YbBeSi (P6$_{3}$/mmc, No. 194) | r²SCAN | unit cell volume (6 atoms) 105.4 Å³
Ta8Mo (I4/mmm) | r²SCAN | conventional cell volume (Z = 2) 319.2 Å³
GdTiO$_{3}$Cl (C2/m, No. 12) | r²SCAN+U | unit-cell volume 367.0 Å³ | number of formula units Z 4 | volume per atom 15.29 Å³
Ge$_{2}$N$_{2}$O (Cmc2$_{1}$, No. 36) | SevenNet-l3i5 (machine-learned potential) | unit cell volume (20 atoms) 284.0 Å³ | volume per atom 14.20 Å³
Ba2MnGe2O7 (P-421m) | r²SCAN | unit cell volume (Z = 2) 400.3 Å³
Sr$_{2}$CuZn$_{2}$ (C2/m, No. 12) | r²SCAN | unit cell volume (Z = 4) 532.2 Å³ | volume per atom 26.61 Å³
rock salt GaN (Fm-3m, No. 225) | PET-MAD-S 1.6 (machine-learned potential) | unit cell volume 75.11 Å³ | number of atoms in the cell 8
BeCdGeO4 (I-4) | MACE-MPA-0+D3(BJ) (machine-learned potential) | cell volume V 171.4 Å³ | number of atoms in the cell 14
3C-GeC | LDA | cell volume (Z = 4) 92.96 Å³
Ru2GeSi (Fm-3m) | LDA | volume of the unit cell 203.3 Å³ | number of formula units Z 4
ZrTi$_{3}$O$_{8}$ (Cmmm, No. 65) | PBEsol | cell volume 262.4 Å³ | number of formula units Z 2 | volume per atom 10.93 Å³
HgIr2S4 (Fd-3m) | r²SCAN | cell volume V 1075 Å³ | number of formula units Z 8